Computed values

formula; symmetry; system; theory; result; experimental value
ferroelectric RbH₂PO₄; #43; -; r2SCAN+rVV10; "density 2.94 g/cm³; energy above competing phases -16 meV/atom; cohesive energy 4.55 eV/atom"; RbH2PO4 (tetragonal, I-42d): density 2.8 g/cm³ (single crystal, 298 K)
Sr₂Y₂Cu₅Si (strontium yttrium copper silicide); #160; -; r²SCAN; "density 5.01 g/cm³; energy above competing phases 20 meV/atom; cohesive energy 3.90 eV/atom; states at Fermi level 0.67 per eV per atom"; -
H₅P₃O₁₀; #1; spin polarisation off; r2SCAN+rVV10; volume 10 Å³/atom; -
InAlPAs; #156; -; GGA-PBEsol; calculated smallest direct gap 1.166 eV; -